Simulation summary

| Compound | Space group | Functional | Remark | Result |
|---|---|---|---|---|
| orthorhombic CeNiIn<sub>2</sub> | Cmcm | r2SCAN meta-GGA | - | magnetic moment 1.2 μB/formula unit |
| monoclinic LiInW<sub>2</sub>O<sub>8</sub> | C2/c | r2SCANh | - | total magnetic moment 0.00 μB/formula unit |
| rhombohedral ErSiO | R-3m | r2SCAN+rVV10 | 4f moments left out | net moment 0.00 μB/formula unit |
| hexagonal La<sub>3</sub>TiSb<sub>5</sub> | P6<sub>3</sub>/mcm | r2SCAN meta-GGA | - | net magnetic moment 0.00 μB per formula unit |
| orthorhombic MnCo<sub>3</sub>Ga<sub>2</sub> | Cmmm | LDA (VWN) | other calculations of this phase find no net moment | magnetic moment 4.23 μB per formula unit |
| tetragonal In<sub>2</sub>AlSb<sub>3</sub> | I-4m2 | r2SCAN+rVV10 | - | total magnetic moment 0.00 μB/formula unit |
| wolframite-type NiWO<sub>4</sub> | - | AM05 | not the ground state | magnetic moment 2.00 μB/formula unit |
| rhombohedral Na<sub>4</sub>MnSc<sub>3</sub>Te<sub>8</sub> | R-3m | r2SCAN+rVV10 | - | magnetic moment per formula unit 4.05 μB |
| Co2NiGe7 | I4/mmm | r2SCAN meta-GGA | - | total magnetic moment per formula unit 0.00 μB |
| hexagonal W<sub>3</sub>VS<sub>8</sub> | P-6m2 | rev-vdW-DF2 | another spin order may be lower | net moment per formula unit 0.66 μB |
| rhombohedral CoPt<sub>2</sub>Pd<sub>3</sub> | R32 | OFR2 | another spin order may be lower | magnetic moment 3.91 μB/formula unit |
| tetragonal TaGe<sub>2</sub> | I4/mmm | r2SCAN meta-GGA | - | magnetic moment per formula unit 0.00 μB |